We ran r²SCAN, against HSE06's band edges on As on O's site in wolframite-type ScTaO4 (P2/c) and found that its defect PL peak position is 2.48 eV and its classical capture barrier height in the configuration coordinate diagram is 1.63 eV.